Calculated properties

Cr4MnGaSi2 (space group I4/mcm) (double counting: fixed, kelvin: 600) was studied in PBEsol+DMFT at 600 K with a fixed double counting, paramagnetic, where its PM-state E_gap (DMFT) equals 0.0 eV, its DMFT quasiparticle mass enhancement m*/m_b equals 2.4, its DMFT electronic specific heat coefficient per formula unit equals 55.3 mJ/(mol K²), its maximum persistent local moment μ_loc (one Cartesian component, paramagnetic DMFT) equals 1.7 μ_B and its highest DMFT-calculated instantaneous local moment along the quantization axis equals 2.52 μ_B.